Q: What does r2SCAN+rVV10 give for Pb3Te2Cl2 in #12?
A: The electron band mass is 0.27 m_0.

Q: What does r2SCAN+rVV10 give for AuInSb2 in #10?
A: The elastic constant C46 is -22.0 GPa.

Q: What does PET-MAD-S 1.6+D3(BJ) (machine-learned potential) give for CaAlAsO in #186?
A: The isotropic shear modulus μ (Hill approximation) is 48.00 GPa, the Young's modulus E in the Hill approximation is 119.0 GPa, the stiffness matrix element C11 is 148.3 GPa, the stiffness matrix element C12 is 48.62 GPa, the stiffness matrix element C13 is 43.91 GPa and the stiffness matrix element C33 is 120.9 GPa.

Q: What does r²SCAN give for SrAl3CmO7 in #35?
A: The Cm spin moment magnitude (with SOC) is 6.23 Bohr magnetons.

Q: What does PBEsol give for Sn4C3Ge in #121?
A: The stiffness matrix element C44 is 84.37 GPa, the ν_VRH is 0.243, the H_V (empirical estimate) is 9.667 GPa, the v_L (polycrystal) is 5.375 km s⁻¹, the v_t (polycrystal) is 3.130 km s⁻¹ and the Debye temperature from elastic constants is 390.6 K.

Task: estimate the r2SCAN+rVV10 shifted to the HSE06 gap result for InAsSe3 in #12.
Answer: computed blueshift of the absorption onset from the bandgap 0.35 eV, direct-transition absorption onset at α = 10 × 10⁴ cm⁻¹ 2.96 eV, α_dir(589 nm) 2.7 per μm and ideal solar cell efficiency η (thickness L = 0.5 μm, direct absorption) 18.4 %

Q: What does r²SCAN give for TaNbBeB in #38?
A: The worst-axis ρ_0λ is 17.5 ×10⁻¹⁶ Ω m².

Q: What does r²SCAN give for Mg5Ag4Au in #123?
A: The absorption cross section per unit volume of a small sphere in water from 400 to 700 nm is 10 μm²/μm³ and the absorption cross section per unit volume of a small sphere in water from 700 to 1350 nm is 2.8 μm²/μm³.